Simulation summary

Au2HgSiS3Se (space group Cm) by r2SCAN → unit cell volume (Z = 2) 382.7 Å³
Mg-Ti-Rh compound MgTiRh2 (space group P4/mmm, tetragonal) by r2SCAN → unit cell volume (Z = 1) 58.92 Å³
diamond cubic silicon (space group Fd-3m, cubic) by PET-MAD-S 1.6 (machine-learned potential) → unit cell volume (8 atoms) 161.4 Å³
bismuth oxyselenide (space group P-3m1, trigonal) by HSE06+D3 → unit cell volume (Z = 1) 92.85 Å³
Al5Ga3As8 (space group Pmm2) by GFN1-xTB (tight binding) → unit cell volume 360.4 Å³, number of atoms in the cell 16, volume per atom 22.53 Å³
Mn4SnSb3 (manganese tin antimonide) (space group P-6m2, hexagonal) by r2SCAN → unit cell volume 171.4 Å³, number of formula units Z 1
Ni2AsSb (space group P-6m2, hexagonal) by r2SCAN → unit cell volume 62.61 Å³, number of formula units Z 1, volume per atom 15.65 Å³
ordered Cd0.8Hg0.2S0.2Se0.8 (space group R3m, rhombohedral) by r²SCAN+D4+SOC → unit cell volume (hexagonal axes, 30 atoms) 835.9 Å³
CsRb2AlS3 (space group C2/m) by r²SCAN+rVV10 → unit cell volume (28 atoms) 880.9 Å³
PtPdNi2Si2 (platinum palladium nickel silicide) (space group P3m1, trigonal) by PBE → unit cell volume 80.74 Å³, number of formula units Z 1, volume per atom 13.46 Å³
NiSi (space group Pmmn) by r2SCAN → unit cell volume 45.21 Å³, number of formula units Z 2
Cu-In compound CuIn2 (space group P4/mmm, tetragonal) by PBEsol → unit cell volume (Z = 1) 59.82 Å³
Ca3MnAl3Si2 (calcium manganese aluminum silicide) (space group P-62m, hexagonal) by r2SCAN → unit cell volume 184.5 Å³, number of atoms in the cell 9
K2PbPCl (space group Cmmm, orthorhombic) by PBE → unit cell volume 345.0 Å³, number of atoms in the cell 10
K2MgZnSTe2 (space group Cm, monoclinic) by PET-OMat-S (machine-learned potential) → unit cell volume (Z = 2) 445.9 Å³, volume per atom 31.85 Å³
Au2O3 (space group Fdd2) by r²SCANh → unit cell volume 524.8 Å³, number of atoms in the cell 40
CaGaAl2As (calcium gallium aluminum arsenide) (space group P3m1, trigonal) by PET-OMat-S (machine-learned potential) → unit cell volume 112.0 Å³, number of atoms in the cell 5
YbTiWO6 (ytterbium titanium tungsten oxide) (space group P4mm, tetragonal) by PBEsol → unit cell volume (9 atoms) 112.2 Å³
ordered AlSb0.75P0.25 (space group P-43m, cubic) by PBE+D3(BJ) → unit cell volume (8 atoms) 214.2 Å³
ScGe3N5 (space group P3m1, trigonal) by r2SCAN → unit cell volume 103.0 Å³, number of formula units Z 1
Ti-Sn-Bi compound Ti12SnBi3 (space group Pmmm, orthorhombic) by r2SCAN → unit cell volume 297.9 Å³, number of atoms in the cell 16, volume per atom 18.62 Å³
Cu-Al compound Cu2Al3 (space group P-3m1, trigonal) by r2SCAN → unit cell volume 72.68 Å³, number of atoms in the cell 5
PbGe3C (space group Imm2, orthorhombic) by SevenNet-l3i5 (machine-learned potential) → unit cell volume (20 atoms) 409.2 Å³
K2NaLiPbO4 (space group Cm, monoclinic) by PBEsol → unit cell volume (Z = 2) 274.3 Å³